Compound, Space group, Theory, Hole density-of-states effective mass [m_e], Valence band effective density of states N_v at 300 K [cm⁻³], Splitting of the top two valence bands [eV]
TlAlOS, "Pca2₁, no. 29", r2SCAN+rVV10, 3.1, 1.4e+20, 0.61